We ran r2SCAN+rVV10 on MgGeAs2(001) [I-42d]/Ge(100) [Fd-3m], fit 3 (remark: this method missed its lab check) and found that its valence offset (film less substrate) is -0.44 eV and its conduction offset (film less substrate) is 0.41 eV.